Computed values

1. Mn<sub>2</sub>NRu [R3m]: r2SCAN mean Bader effective charge Q<sub>B</sub> of Mn 1.01 e, mean Bader effective charge Q<sub>B</sub> of Ru -0.53 e, mean Bader effective charge Q<sub>B</sub> of N -1.49 e
2. AuPd<sub>3</sub>Sc<sub>4</sub> [R-3m]: r2SCAN mean Bader effective charge Q<sub>B</sub> of Sc 1.62 e, mean Bader effective charge Q<sub>B</sub> of Pd -1.57 e, mean Bader effective charge Q<sub>B</sub> of Au -1.77 e
3. HfZnAl [P63/mmc]: r2SCAN mean Bader effective charge Q<sub>B</sub> of Hf 1.15 e, mean Bader effective charge Q<sub>B</sub> of Zn -1.51 e, mean Bader effective charge Q<sub>B</sub> of Al 0.36 e
4. Fe<sub>3</sub>IrO<sub>12</sub>Sr<sub>4</sub> [P4/m]: r2SCAN+U mean Bader effective charge Q<sub>B</sub> of Sr 1.63 e, mean Bader effective charge Q<sub>B</sub> of Fe 1.94 e, mean Bader effective charge Q<sub>B</sub> of Ir 2.27 e, mean Bader effective charge Q<sub>B</sub> of O -1.22 e
5. Bi<sub>2</sub>GaY<sub>6</sub> [P-62m]: r2SCAN+rVV10 mean Bader effective charge Q<sub>B</sub> of Y 1.18 e, mean Bader effective charge Q<sub>B</sub> of Ga -2.74 e, mean Bader effective charge Q<sub>B</sub> of Bi -2.17 e
6. Zr3Ni8Pt [R3m]: r2SCAN mean Bader effective charge Q<sub>B</sub> of Zr 1.60 e, mean Bader effective charge Q<sub>B</sub> of Ni -0.47 e, mean Bader effective charge Q<sub>B</sub> of Pt -1.03 e
7. BaNiSe<sub>3</sub>Y [Cmcm]: r2SCAN+rVV10 mean Bader effective charge Q<sub>B</sub> of Ba 1.44 e, mean Bader effective charge Q<sub>B</sub> of Y 1.92 e, mean Bader effective charge Q<sub>B</sub> of Ni 0.31 e, mean Bader effective charge Q<sub>B</sub> of Se -1.22 e
8. Cu<sub>2</sub>Mg<sub>3</sub>Sc<sub>2</sub> [Cmmm]: r2SCAN mean Bader effective charge Q<sub>B</sub> of Sc 1.42 e, mean Bader effective charge Q<sub>B</sub> of Mg 0.20 e, mean Bader effective charge Q<sub>B</sub> of Cu -1.73 e
9. Al<sub>5</sub>Ti [P6<sub>3</sub>22]: r2SCAN mean Bader effective charge Q<sub>B</sub> of Ti 0.90 e, mean Bader effective charge Q<sub>B</sub> of Al -0.18 e
10. BaAu2Bi2 [I4/mmm]: r2SCAN+rVV10 mean Bader effective charge Q<sub>B</sub> of Ba 1.38 e, mean Bader effective charge Q<sub>B</sub> of Au -0.74 e, mean Bader effective charge Q<sub>B</sub> of Bi 0.06 e
11. O<sub>4</sub>V<sub>2</sub>Zn [P1]: r2SCAN+U mean Bader effective charge Q<sub>B</sub> of Zn 1.36 e, mean Bader effective charge Q<sub>B</sub> of V 1.93 e, mean Bader effective charge Q<sub>B</sub> of O -1.30 e
12. Ir<sub>5</sub>MgZr<sub>4</sub> [P4/mmm]: r2SCAN mean Bader effective charge Q<sub>B</sub> of Mg 1.61 e, mean Bader effective charge Q<sub>B</sub> of Zr 1.75 e, mean Bader effective charge Q<sub>B</sub> of Ir -1.72 e
13. YAg5Al7 [Imm2]: r2SCAN mean Bader effective charge Q<sub>B</sub> of Y 1.59 e, mean Bader effective charge Q<sub>B</sub> of Ag -1.24 e, mean Bader effective charge Q<sub>B</sub> of Al 0.66 e
14. Fe<sub>2</sub>GaTa [Fm-3m]: r2SCAN mean Bader effective charge Q<sub>B</sub> of Fe -0.37 e, mean Bader effective charge Q<sub>B</sub> of Ta 0.86 e, mean Bader effective charge Q<sub>B</sub> of Ga -0.11 e
15. Cu<sub>4</sub>YZr [Pmmm]: r2SCAN mean Bader effective charge Q<sub>B</sub> of Y 1.60 e, mean Bader effective charge Q<sub>B</sub> of Zr 1.52 e, mean Bader effective charge Q<sub>B</sub> of Cu -0.78 e
16. O<sub>6</sub>ScYb<sub>3</sub> [R-3]: r2SCAN mean Bader effective charge Q<sub>B</sub> of Yb 2.13 e, mean Bader effective charge Q<sub>B</sub> of Sc 2.09 e, mean Bader effective charge Q<sub>B</sub> of O -1.41 e
17. BaMg6Si2 [P4/mmm]: r2SCAN mean Bader effective charge Q<sub>B</sub> of Ba 1.17 e, mean Bader effective charge Q<sub>B</sub> of Mg 0.56 e, mean Bader effective charge Q<sub>B</sub> of Si -2.27 e
18. AsKTe<sub>3</sub>Zn [P2<sub>1</sub>/m]: r2SCAN+rVV10 mean Bader effective charge Q<sub>B</sub> of K 0.80 e, mean Bader effective charge Q<sub>B</sub> of Zn 0.55 e, mean Bader effective charge Q<sub>B</sub> of As 0.29 e, mean Bader effective charge Q<sub>B</sub> of Te -0.55 e
19. BaO<sub>6</sub>Sr<sub>2</sub>U [Pc]: r2SCAN mean Bader effective charge Q<sub>B</sub> of Ba 1.57 e, mean Bader effective charge Q<sub>B</sub> of Sr 1.62 e, mean Bader effective charge Q<sub>B</sub> of U 2.93 e, mean Bader effective charge Q<sub>B</sub> of O -1.29 e
20. KHgSbTe3 [Cmc21]: r2SCAN+rVV10 mean Bader effective charge Q<sub>B</sub> of K 0.81 e, mean Bader effective charge Q<sub>B</sub> of Hg 0.06 e, mean Bader effective charge Q<sub>B</sub> of Sb 0.68 e, mean Bader effective charge Q<sub>B</sub> of Te -0.52 e
21. AuPt<sub>6</sub>W [P4/mmm]: r2SCAN mean Bader effective charge Q<sub>B</sub> of W 1.50 e, mean Bader effective charge Q<sub>B</sub> of Pt -0.24 e, mean Bader effective charge Q<sub>B</sub> of Au -0.03 e
22. CoSi<sub>2</sub>Y [Cmcm]: r2SCAN mean Bader effective charge Q<sub>B</sub> of Y 1.70 e, mean Bader effective charge Q<sub>B</sub> of Co -1.04 e, mean Bader effective charge Q<sub>B</sub> of Si -0.33 e
23. Pt2RhSe6 [C2/m]: r2SCAN+rVV10 mean Bader effective charge Q<sub>B</sub> of Pt 0.14 e, mean Bader effective charge Q<sub>B</sub> of Rh 0.31 e, mean Bader effective charge Q<sub>B</sub> of Se -0.10 e
24. CsSr2BiO5 [Immm]: r2SCAN mean Bader effective charge Q<sub>B</sub> of Cs 0.82 e, mean Bader effective charge Q<sub>B</sub> of Sr 1.60 e, mean Bader effective charge Q<sub>B</sub> of Bi 2.53 e, mean Bader effective charge Q<sub>B</sub> of O -1.31 e